With r2SCAN, we obtain for La and Te on each other's sites in La2O2Te (I4/mmm) (charge: 0) an energy cost of swapping two nearby atoms of 12.94 eV. With r2SCAN, we obtain for Ti4Sn2CP (P-3m1) (1 + 1 superlattice) a volume of 16 Å³ per atom. With r2SCAN+U, we obtain for AgFe(SeO3)2 (Pna21) a calculated E_g (nonpolar reference) of 1.84 eV. Calculations on InScS2 (P6_3/mmc) ((0001) in-plane biaxial strain of -4.5%) with N12 yield a strain-induced change in total energy of 33.77 meV/atom and a direction-averaged in-plane stress σ_ip (positive for tension) of -5.857 GPa. With HSE06, we obtain for ZnSiPSb (I2_12_12_1) a highest phonon frequency at q = 0 for the cell used in the calculation of 441.1 cm⁻¹. Calculations on HfPd4Au3 (I4/mmm) with r2SCAN yield an elastic shear modulus of 47.5 GPa, an elastic modulus of 130 GPa, a Poisson's ratio (μ) of 0.37, a density ρ of 15.1 g/cm^3, a bulk modulus of 170 GPa and a Ranganathan–Ostoja-Starzewski anisotropy index of 0.38. Calculations on Mn3CrO6 (R-3) with r2SCAN+U yield a square root of the per-axis mean-square displacement (MSD) of Mn at 298 K of 0.067 Å, a square root of the per-axis mean-square displacement (MSD) of Cr at 298 K of 0.055 Å and a square root of the per-axis mean-square displacement (MSD) of O at 298 K of 0.071 Å. With r2SCAN, we obtain for Sn3Ce (Pm-3m) a ħω_p (intraband, unscreened) of 6.42 eV, a lowest volume plasmon energy E_p of 13.85 eV, a negative of the ratio of the real to the imaginary part of the permittivity at 633 nm of 0.55, an α_s (opaque sample) of 28 %, a luminous transmittance of a 10 nm thick film of 17 % and a mean imaginary dielectric constant ε₂ due to interband transitions at wavelengths of 800 to 2500 nm of 44. Calculations on Cd2Te3O8 (C2) with HSE06 yield a calculated minimum vertical gap between the valence and conduction bands of 4.58 eV. With r2SCAN+rVV10 with HSE06 band edges, we obtain for a rhombohedral Y6WO12(01-12)/orthorhombic Cu2ZnSiS4(110) junction a VBO (Y6WO12 relative to Cu2ZnSiS4) of -1.84 eV and a CBO (Y6WO12 relative to Cu2ZnSiS4) of -0.122 eV. With r2SCAN with HSE06 band edges, we obtain for the point defect In_Pt in In6PtGe2O9 (Fm-3m) (growth conditions most conducive to defect formation) an E_f(q = +3, E_F = E_VBM) of -1.20 eV, an E_f(q = +2, E_F = E_VBM) of 0.06 eV, an E_f(q = +1, E_F = E_VBM) of 1.43 eV, an E_f(q = 0, E_F = E_VBM) of 3.29 eV and an E_f(q = -1, E_F = E_VBM) of 5.28 eV. With r2SCAN, we obtain for SnAu3Ag7 (P3m1) an avg. Bader charge (Ag) of 0.04 e, an avg. Bader charge (Au) of -0.26 e and an avg. Bader charge (Sn) of 0.50 e. With r2SCAN, we obtain for Mg2ScTi3C2Sn2 (Fmmm) a formation energy of -0.5 eV per atom. With r2SCAN with HSE06 band edges, we obtain for the point defect F_O in double perovskite TiMgLa2O6 (at (0.33, 0.22, 0.04) on a 4e lattice site) (remark: further charges may be stable) an emission FWHM at 300 K for hole capture in charge state 0 of 0.65 eV. With HSE06, we obtain for Ta2RuN (P-6m2) a volume of 13 Å³ per atom. With r2SCAN, we obtain for ZrMg12Sc3 (P4/mmm) a formation energy of 0.0 eV per atom. Calculations on PdTlCsSe2 (Imm2) with WC (remark: doubtful: it includes the strain energy of another functional's geometry) yield a formation energy of -0.6 eV per atom. With PBEsol, we obtain for Ce3Te4 (I-43d) a formation energy of -1.4 eV per atom. Experiment gives it a formation enthalpy of -1140 kJ/mol, or -1.69 eV/atom (calorimetry). Calculations on AuAg4Ba10 (R-3m) with r2SCAN yield a bare plasma frequency ω_pl of 3.19 eV, a r.m.s. Fermi speed of 3.89 ×10⁵ m/s, a bulk resistivity × electron mean free path of 19.7 ×10⁻¹⁶ Ω m², a minimum unscreened plasma frequency of 2.97 eV, a Drude plasma energy (maximum over directions) of 3.30 eV and a product of resistivity and electron mean free path along the most favourable axis of 18.5 ×10⁻¹⁶ Ω m². With AM05, we obtain for InAgSr6 (I4/mmm) (uniaxially strained by -1.5% along [110]) a density of states N(E) averaged over approximately E_F ± 0.2 eV of 0.954 states/eV per atom. With r2SCAN, we obtain for Zn2LaPN4 (I-42m) (remark: signs depend on the cell's orientation) a Pockels coefficient r63 of 1.94 pm/V and a Pockels coefficient r41 of 1.39 pm/V. With r2SCAN with HSE06's shift, we obtain for amorphous Ge14Te76Se10 (remark: a learned potential made the glass) a refractive index at 1550 nm of 4.411. Calculations on Zr4Cu3SrO12 (Im-3) with r2SCAN yield a ratio of bulk to shear moduli (K/G) of 2.10, a speed of longitudinal sound waves of 7.50 km s⁻¹, a transverse acoustic velocity of 4.04 km s⁻¹, an average sound speed v_avg of 4.51 km s⁻¹, a T_Debye of 589 K and a lower limit of lattice thermal conductivity of 1.7 W/mK. With r2SCAN+U and HSE06, we obtain for VNaSe2 (R-3m) an ε(0) of 17.